[r²SCAN] MnRu4Al3 [P4/mmm]: magnitude of CQ(Ru) = 18.0 MHz, position of the highest-frequency peak in the ruthenium NQR spectrum = 4.95 MHz
[r²SCAN] CaPdCu4 [P-6m2]: magnitude of CQ(Pd) = 110 MHz, position of the highest-frequency peak in the palladium NQR spectrum = 32.9 MHz
[r²SCAN] Sr2LaZn2 [P4/mbm]: magnitude of CQ(La) = 28.9 MHz, position of the highest-frequency peak in the lanthanum NQR spectrum = 6.19 MHz, electric field gradient Vzz at Zn = -3.85 ×10²¹ V/m², Zn-site field-gradient asymmetry parameter = 0.52, magnitude of CQ(Zn) = 11.4 MHz, position of the highest-frequency peak in the zinc NQR spectrum = 3.25 MHz
[r²SCAN+rVV10] PuI2Cl [Immm]: magnitude of CQ(Cl) = 10.0 MHz, position of the highest-frequency peak in the chlorine NQR spectrum = 5.00 MHz
[r²SCAN+U] Eu2NiMnO6 double perovskite: magnitude of CQ(Mn) = 4.74 MHz, position of the highest-frequency peak in the manganese NQR spectrum = 1.31 MHz
[r²SCAN] Mg4Co7Sb6 [Im-3m]: magnitude of CQ(Sb) = 33.1 MHz, position of the highest-frequency peak in the antimony NQR spectrum = 9.84 MHz
[r²SCAN] Lu2Ta2O7 [Fd-3m]: magnitude of CQ(Ta) = 1937 MHz, position of the highest-frequency peak in the tantalum NQR spectrum = 415 MHz
[r²SCAN] Sr2AuO2F [R-3m]: magnitude of CQ(O) = 7.06 MHz, position of the highest-frequency peak in the oxygen NQR spectrum = 2.12 MHz, electric field gradient Vzz at F = -1.96 ×10²¹ V/m², F-site field-gradient asymmetry parameter = 0.00
[r²SCAN+rVV10] NaTlSrCl6 [P-31c]: magnitude of CQ(Cl) = 25.7 MHz, position of the highest-frequency peak in the chlorine NQR spectrum = 13.2 MHz
[r²SCAN] Hf3Mo3AsP2 [P-62m]: magnitude of CQ(Mo) = 2.35 MHz, position of the highest-frequency peak in the molybdenum NQR spectrum = 0.664 MHz, electric field gradient Vzz at As = -2.79 ×10²¹ V/m², As-site field-gradient asymmetry parameter = 0.00, magnitude of CQ(As) = 21.0 MHz, position of the highest-frequency peak in the arsenic NQR spectrum = 10.5 MHz
[r²SCAN] BaGeTeO6 [P312]: magnitude of CQ(O) = 6.27 MHz, position of the highest-frequency peak in the oxygen NQR spectrum = 1.72 MHz
[r²SCAN] MgAg3ZnGa [P21/m]: magnitude of CQ(Zn) = 5.54 MHz, position of the highest-frequency peak in the zinc NQR spectrum = 1.52 MHz, electric field gradient Vzz at Ga = -3.53 ×10²¹ V/m², Ga-site field-gradient asymmetry parameter = 0.75, magnitude of CQ(Ga) = 14.6 MHz, position of the highest-frequency peak in the gallium NQR spectrum = 7.95 MHz
[r²SCAN] hafnium nitride [P63/mmc]: magnitude of CQ(N) = 0.859 MHz, position of the highest-frequency peak in the nitrogen NQR spectrum = 0.644 MHz
[r²SCAN] MnSc3Hf3N8 [R-3m]: magnitude of CQ(Sc) = 6.20 MHz, position of the highest-frequency peak in the scandium NQR spectrum = 1.28 MHz, electric field gradient Vzz at Hf = -9.69 ×10²¹ V/m², Hf-site field-gradient asymmetry parameter = 0.32, magnitude of CQ(Hf) = 790 MHz, position of the highest-frequency peak in the hafnium NQR spectrum = 168 MHz
[r²SCAN+rVV10] ScInCl4 [Pbcn]: magnitude of CQ(In) = 67.1 MHz, position of the highest-frequency peak in the indium NQR spectrum = 10.7 MHz
[r²SCAN] NiAuSb2 [P-3m1]: magnitude of CQ(Sb) = 52.9 MHz, position of the highest-frequency peak in the antimony NQR spectrum = 15.9 MHz
[r²SCAN] CaNiZn [C2/m]: magnitude of CQ(Ni) = 9.41 MHz, position of the highest-frequency peak in the nickel NQR spectrum = 4.88 MHz, electric field gradient Vzz at Zn = 7.10 ×10²¹ V/m², Zn-site field-gradient asymmetry parameter = 0.13, magnitude of CQ(Zn) = 20.9 MHz, position of the highest-frequency peak in the zinc NQR spectrum = 6.26 MHz
[r²SCAN] Li2MnGeSe4 [Pc]: magnitude of CQ(Ge) = 2.83 MHz, position of the highest-frequency peak in the germanium NQR spectrum = 0.470 MHz
[r²SCAN+U] BaLaCoTaO6 [Cm]: magnitude of CQ(La) = 36.5 MHz, position of the highest-frequency peak in the lanthanum NQR spectrum = 7.73 MHz, electric field gradient Vzz at Co = 9.95 ×10²¹ V/m², Co-site field-gradient asymmetry parameter = 0.04, magnitude of CQ(Co) = 101 MHz, position of the highest-frequency peak in the cobalt NQR spectrum = 21.7 MHz
[r²SCAN] La3Cu2Zn2Si4 [Immm]: magnitude of CQ(Zn) = 9.96 MHz, position of the highest-frequency peak in the zinc NQR spectrum = 2.95 MHz
[r²SCAN] Pd2Cu6Ge [C2/m]: magnitude of CQ(Ge) = 50.3 MHz, position of the highest-frequency peak in the germanium NQR spectrum = 8.19 MHz
[r²SCAN] Cu2AsSe2S [Cmc21]: magnitude of CQ(S) = 23.3 MHz, position of the highest-frequency peak in the sulfur NQR spectrum = 11.8 MHz
[r²SCAN+U] AcCrMoO6 [P312]: magnitude of CQ(O) = 0.965 MHz, position of the highest-frequency peak in the oxygen NQR spectrum = 0.268 MHz
[r²SCAN] NdCo4B4 [P42/n]: magnitude of CQ(B) = 1.15 MHz, position of the highest-frequency peak in the boron NQR spectrum = 0.604 MHz